Computed values

[r2SCAN+rVV10] Ba6PtAs2 [C2/m]: K_0 = 14 GPa
[r2SCAN+rVV10] indium gallium sulfide InGa4S7 [#31]: valence-band separation E_v1 − E_v2 within the VBM spin channel = 0.00 eV
[DFT (r2SCAN)] stannite Cu2CdGeSe4 [I-42m], -1.2% biaxial strain in the (001) plane: volume per atom = 22.9 Å^3/atom
[PET-OMAD-S (machine-learned potential)] Zr5MoC2N4 [P-6m2] (remark: without LO-TO splitting): highest-frequency Γ mode without LO–TO splitting = 666 cm-1
[DFT (r2SCAN)] La6CoIrSn2 intermetallic [#12]: N(E_F) = 0.62 per eV per atom
[DFT (r2SCAN)] barium iridium hydride Ba3Ir2H12 [#164]: distance between the nearest iridium and hydrogen atoms = 1.66 Å, distance between the nearest barium and hydrogen atoms = 2.75 Å
[r2SCAN+rVV10] C13H11NO4 [#2]: single-crystal elastic constant C11 = 23.1 GPa, single-crystal elastic constant C12 = 10.9 GPa, single-crystal elastic constant C13 = 8.9 GPa, single-crystal elastic constant C22 = 17.4 GPa, single-crystal elastic constant C23 = 7.8 GPa, single-crystal elastic constant C33 = 26.5 GPa
[MGGAC] MnPd2Si [Cmcm]: magnetization M = 1.08 μB/atom
[r2SCAN+rVV10] lanthanum titanium bismuth oxide LaTiBiO6 [#149]: volume per atom = 14.2 Å^3/atom
[r2SCAN+rVV10] In4NAs3 [#156], +3% uniaxial strain along [0001]: electronic density of states near the Fermi level (within about 0.2 eV) = 0.099 states/eV per atom, strain-induced change in total energy = 7.678 meV per atom, uniaxial stress (tension positive) = 3.255 GPa
[r2SCAN with HSE06 band edges] Ba5SrO6 [C2/m], Sr vacancy (remark: further charges may be stable): E(−1/−2) - E_VBM = 0.47 eV, E_CBM - E(−1/−2) = 3.01 eV
[DFT (r2SCAN)] La3ZnSn [C2/m]: imaginary part of the dielectric constant due to interband transitions at 0.5 eV = 61, imaginary part of the dielectric constant due to interband transitions at 0.75 eV = 37, imaginary part of the dielectric constant due to interband transitions at 1 eV = 34, imaginary part of the dielectric constant due to interband transitions at 1.25 eV = 30, imaginary part of the dielectric constant due to interband transitions at 1.5 eV = 29, imaginary part of the dielectric constant due to interband transitions at 2 eV = 21
[DFT (r2SCAN)] La3Ni2Ir7 intermetallic [#166]: imaginary part of the dielectric constant due to interband transitions at 3 eV = 17, imaginary part of the dielectric constant due to interband transitions at 5 eV = 8.2
[MACE-MPA-0 (machine-learned potential)] Ti3Co13 intermetallic [#187]: volume per atom = 11.6 Å^3/atom
[r2SCAN+rVV10] monoclinic TiO(201) grown on hexagonal AuSn(10-10): interface separation energy = 1.97 J m-2, shortest interatomic distance across the interface = 2.61 Å, Φ(film) − Φ(substrate) = -1.30 eV
[DFT (r2SCAN)] NbMnRuGa [F-43m]: single-crystal elastic constant C11 = 211 GPa, single-crystal elastic constant C12 = 159 GPa, single-crystal elastic constant C44 = 107 GPa
[r2SCAN+rVV10] amorphous Si0.467N0.533:H (25 at.% H, ρ = 2.062 g/cm³) (remark: a learned potential made the glass; this method failed its lab check; its conductivities tend to be low): vibrational thermal conductivity at 100 K in the Allen–Feldman model = 0.294 W/mK, vibrational thermal conductivity at 150 K in the Allen–Feldman model = 0.444 W/mK, vibrational thermal conductivity at 200 K in the Allen–Feldman model = 0.559 W/mK, vibrational thermal conductivity at 250 K in the Allen–Feldman model = 0.647 W/mK, vibrational thermal conductivity at 400 K in the Allen–Feldman model = 0.810 W/mK, vibrational thermal conductivity at 500 K in the Allen–Feldman model = 0.869 W/mK
[DFT (LDA)] Co2NiSn intermetallic [#123]: frequency of the lowest Γ-point optical mode (negative values denote imaginary frequencies) = 130.1 cm-1
[r2SCAN+rVV10] amorphous SiB3 (ρ = 2.494 g/cm³) (remark: a learned potential made the glass; this method failed its lab check; its conductivities tend to be low): vibrational thermal conductivity at 600 K in the Allen–Feldman model = 1.21 W/mK
[r2SCAN+rVV10] ML GeSe contacted by TiN(110) (remark: the sheet didn't stay whole): unrelaxed work of separation W_sep = 2.970 J m-2, WF of the contact = 3.060 eV, change in vacuum level upon adsorption of the 2D material = 1.181 eV
[DFT (r2SCAN)] Ti3Cu2Al4 intermetallic [#12]: rigidity modulus = 90.0 GPa, Young's modulus (Y) = 219 GPa, Poisson's ratio σ = 0.22, calculated density = 4.67 g cm⁻³, bulk modulus under hydrostatic loading = 129 GPa, universal anisotropy factor A_U = 0.05
[r2SCAN with HSE06 band edges] IrGa on 4H-SiC(000-1) (remark: this method failed its lab check): electron injection barrier = 1.22 eV, hole injection barrier = 1.91 eV
[hybrid DFT (HSE06)] HfV3P2 [I4mm], -1.5% biaxial strain in the (110) plane (remark: without LO-TO splitting): highest-frequency Γ mode without LO–TO splitting = 465 cm-1
[r2SCAN+U] cesium cobalt fluoride Cs4Co3F10 [#2] (remark: without LO-TO splitting): highest-frequency Γ mode without LO–TO splitting = 484 cm-1
[r2SCAN+rVV10] CaAlC [R-3m]: E_form = -0.24 eV/atom
[BEEF-vdW, with its ensemble's spread] C15 Rh2Lu [#227]: E_form = -0.72 eV/atom
[r2SCAN+rVV10] Au2SbF8 [#12]: daylight transmittance of a 10 nm film = 94 %, bandwidth of hyperbolic dispersion = 1.70 eV, ⟨ε_2^inter⟩ (800–2500 nm) = 0.10
[DFT (r2SCAN)] AgCuS2O8 [#12]: distance between the nearest sulfur and oxygen atoms = 1.46 Å, distance between the nearest copper and oxygen atoms = 1.93 Å, distance between the nearest silver and oxygen atoms = 2.23 Å
[hybrid DFT (HSE06)] Na3PO4 [Pmn21]: calculated energy gap = 5.81 eV
[DFT-PBEsol] sodium rhodium fluoride NaRhF6 [#148] (remark: doubtful: two programs disagree under PBEsol): volume per atom = 15.3 Å^3/atom
[r2SCAN+rVV10] C11H16BNO4 [P21]: O 2p electron count per atom (filled states) = 4.8, O 2p-band center vs. VBM (occupied states) = -3.14 eV, N 2p electron count per atom (filled states) = 3.6, N 2p-band center vs. VBM (occupied states) = -6.67 eV
[DFT (r2SCAN)] ZrCoSi [Cmcm]: volume per atom = 14.7 Å^3/atom